Computed values

| Crystal | Space group | Functional | Result |
|---|---|---|---|
| NaCl-type LaP | - | r²SCAN+D4 | cell volume V 221.9 Å³; number of formula units Z 4; volume per atom 27.74 Å³ |
| Gd<sub>2</sub>Fe<sub>12</sub>P<sub>7</sub> | Pm | r2SCAN | cell volume V 272.6 Å³; number of atoms in the cell 21 |
| Zn<sub>3</sub>Be<sub>8</sub>GaTe<sub>12</sub> | P1 | r²SCANh | cell volume V (48 atoms) 1181 Å³ |
| YCu<sub>2</sub>InO<sub>4</sub> | C2/m | LDA | cell volume V (Z = 2) 225.9 Å³ |
| BaNd<sub>3</sub>CuTe<sub>4</sub> | R3m | r2SCAN | cell volume V (hexagonal axes, 27 atoms) 868.3 Å³; volume per atom 32.16 Å³ |
| Ga<sub>2</sub>AlP<sub>3</sub> | Imm2 | PBE | cell volume V (Z = 2) 250.6 Å³; volume per atom 20.88 Å³ |
| Ta<sub>4</sub>Nb<sub>3</sub>WIr<sub>2</sub> | Amm2 | HSE06 | cell volume V (Z = 2) 337.1 Å³ |
| TaWAs<sub>2</sub> | Imm2 | HISS | cell volume V 261.0 Å³; number of formula units Z 4 |
| LaAcI<sub>2</sub>Br<sub>4</sub> | Pm | r²SCAN+rVV10 | cell volume V (Z = 1) 278.4 Å³ |
| B<sub>2</sub>AsN | P-4m2 | PBE | cell volume V (Z = 1) 38.76 Å³ |
| SrEuGe4 | I-4m2 | PET-OMat-S (machine-learned potential) | cell volume V (12 atoms) 302.0 Å³; volume per atom 25.17 Å³ |
| Sc<sub>3</sub>SeP<sub>2</sub> | Immm | PET-OMat-S (machine-learned potential) | cell volume V 232.1 Å³; number of formula units Z 2; volume per atom 19.35 Å³ |
| Ba<sub>2</sub>In<sub>2</sub>O<sub>5</sub> | P4/mmm | SevenNet-l3i5 (machine-learned potential) | cell volume V 154.5 Å³; number of atoms in the cell 9; volume per atom 17.17 Å³ |
| Li<sub>2</sub>WNi<sub>3</sub>O<sub>8</sub> | P6<sub>3</sub>mc | PBE+U | cell volume V (28 atoms) 287.6 Å³ |
| Ag<sub>2</sub>SiSe<sub>3</sub> | P-1 | r²SCAN+rVV10 | cell volume V (12 atoms) 270.5 Å³; volume per atom 22.54 Å³ |
| PdZr2S4 | C2/m | r2SCAN | cell volume V (28 atoms) 590.5 Å³ |
| scheelite SrWO<sub>4</sub> | I4<sub>1</sub>/a | rVV10 | cell volume V (Z = 4) 359.0 Å³ |
| Cs<sub>4</sub>Cd<sub>2</sub>Se<sub>3</sub>S | Cm | PBEsol | cell volume V 729.1 Å³; number of formula units Z 2 |
| ZnZrN<sub>2</sub> | P-3m1 | r²SCAN+D4 | cell volume V (8 atoms) 98.24 Å³ |
| B<sub>5</sub>AlAs<sub>2</sub>Sb<sub>4</sub> | P3m1 | PBEsol | cell volume V 212.0 Å³; number of atoms in the cell 12 |
| Ti3NbFe2 | P4/mmm | HSE06 | cell volume V (6 atoms) 85.56 Å³ |
| Ca<sub>3</sub>CoO | Pm-3m | PET-OMat-S (machine-learned potential) | cell volume V (5 atoms) 110.9 Å³ |
| CaTi2N3 | P-3m1 | r2SCAN | cell volume V (6 atoms) 64.50 Å³ |
| Sr<sub>4</sub>CaCdN<sub>2</sub>Bi<sub>2</sub> | P4/mmm | r2SCAN | cell volume V 262.3 Å³; number of atoms in the cell 10; volume per atom 26.23 Å³ |